DFT results

Within r²SCAN, indium manganite (space group P6₃/mmc) is found to have a conventional cell volume of 115.4 Å³ and a number of atoms in the cell of 10.